Simulation summary

Calculations on an ultrathin sheet of monoclinic WNbS₃Se in #12 (1-layer slab) with PBE+D3(BJ) yield a cleavage energy of 0.57 J m⁻².